First-principles data

r2SCAN+U+rVV10 run on Rb3TiBr6 [P21/c, monoclinic] finished: fully spin-polarised energy range at the top of the valence band = 1.07 eV, spin splitting between the conduction band edges = 0.68 eV
r²SCAN run on BaMgIr [P4/nmm, tetragonal] finished: formation enthalpy = -0.25 eV per atom
r²SCAN run on YNiZn [Pnma] finished: EFG tensor eigenvalue Vzz for Zn = -3.23 ×10²¹ V/m², (Vxx − Vyy)/Vzz at the Zn site = 0.07, magnitude of CQ(Zn) = 9.53 MHz, highest Zn NQR frequency = 2.86 MHz
r2SCAN+rVV10 run on rock-salt ThSe (100) deposited on rock-salt ThP (100) finished: work of separation W_sep = 1.93 J/m², smallest cross-interface atomic separation = 2.95 Å, work function of ThSe minus that of ThP = -0.193 eV